crystal & symmetry & functional & result \\
\hline
CrCo₃S₄ & #215 & PBEsol & cell volume 127.9 Å³; number of atoms in the cell 8 \\
NbMo & #65 & PBEsol & volume of the unit cell 65.46 Å³; number of atoms in the cell 4 \\